Computed values

monoclinic BaCl6Sn2 (C2/m) by r²SCAN+rVV10 → computed monolayer bandgap Eg 4.08 eV, computed minimum vertical band gap of the free-standing layer 4.09 eV, computed monolayer band gap with spin-orbit coupling 3.93 eV
orthorhombic BiInSe3 (Cmc21) by r²SCAN+rVV10 → computed monolayer bandgap Eg 1.41 eV, computed minimum vertical band gap of the free-standing layer 1.88 eV, computed monolayer band gap with spin-orbit coupling 1.25 eV
YbRe2O8 (P-3m1) by HSE06 → computed monolayer bandgap Eg 1.27 eV
monoclinic As2Au3F18 (P21/c) by HSE06 → computed monolayer bandgap Eg 2.77 eV
monoclinic H7IrNa2 (C2/c) by HSE06 → computed monolayer bandgap Eg 5.35 eV
monoclinic C32H20Co2N2O8 (C2/m) by HSE06 → computed monolayer bandgap Eg 2.85 eV
C18H18Cu3N18Na2O6 (P-1) by HSE06 → computed monolayer bandgap Eg 2.33 eV
C10H8N6Se2Zn (Cmce) by HSE06 → computed monolayer bandgap Eg 2.80 eV